Computed values

Task: estimate the r²SCAN result for the ScSi/AlSb(001) interface.
Answer: interfacial energy σ 0.21 J/m^2

Q: What does r2SCAN+rVV10 with HSE06 band edges give for SrMg₂As₂(0001) covered by Si(111)?
A: The VBO (Si relative to SrMg₂As₂) is 0.288 eV and the CBO (Si relative to SrMg₂As₂) is -0.455 eV.

Task: estimate the r2SCAN+rVV10 result for C13H6Br2ClN2O3Re (P-1).
Answer: average QTAIM atomic volume of Re 13.7 Å³, average QTAIM atomic volume of C 9.9 Å³, average QTAIM atomic volume of O 19.9 Å³, average QTAIM atomic volume of N 12.2 Å³, average QTAIM atomic volume of H 6.0 Å³ and average QTAIM atomic volume of Br 36.3 Å³

Task: estimate the r²SCAN result for Sc₃Ni₇Ga₂ (R3̄m, no. 166).
Answer: occupation n_4p per Ga atom 2.6 and normalized first moment of the occupied Ga 4p projected density of states about E_F -3.96 eV

Task: estimate the r²SCAN result for Sc₄AsSe₃ (I4/mmm, no. 139).
Answer: formation energy per atom -1.8 eV/atom

Task: estimate the r²SCAN result for TmCuB₅O₁₀ (Ibam, no. 72) (evaluated at temperature T = 600 K).
Answer: lattice contribution to the thermal conductivity along a within one grain of size 100 nm 1.4 W/m-K, lattice thermal conductivity along the b axis within a single 100 nm grain 2.8 W/m-K and lattice thermal conductivity κ_L of an individual 100 nm crystallite along the c axis 5.2 W/m-K

Task: estimate the vdW-DF-cx result for BaZnF4 (Cmc21).
Answer: formation energy per atom -3.2 eV/atom

Q: What does r²SCAN give for electron self-trapping in Al₃BC₃ (P6₃cm, no. 185) (remark: no self-trapped carrier was found)?
A: The trapping energy is 0.00 eV.

Q: What does r²SCAN give for Zr₃CNS (P3̄m1, no. 164)?
A: The energy width ΔE of the hyperbolic window is 0.00 eV and the mean interband ε″ (800–2500 nm) is 43.

Q: What does HSE06+SOC give for positive charge carriers (holes) in beta-ZnP₂?
A: The thermoelectric power (TEP) at 300 K with doping of 1e+18 per cubic centimetre is 503 uV/K, the thermoelectric power (TEP) at 300 K with doping of 1e+19 per cubic centimetre is 307 uV/K, the thermoelectric power (TEP) at 300 K with doping of 1e+20 per cubic centimetre is 126 uV/K and the thermoelectric power (TEP) at 300 K with doping of 1e+21 per cubic centimetre is 34 uV/K.

Q: What does r2SCAN+U give for Ba2NiReO6 (Fm-3m)?
A: The minimum rhenium–oxygen bond distance d_min is 1.93 Å, the minimum nickel–oxygen bond distance d_min is 2.10 Å and the minimum barium–oxygen bond distance d_min is 2.85 Å.

Task: estimate the r²SCAN result for Pt₂Ga₂Al (P3̄m1, no. 164).
Answer: abs(C_Q) for Al 16.3 MHz and highest Al NQR frequency 4.88 MHz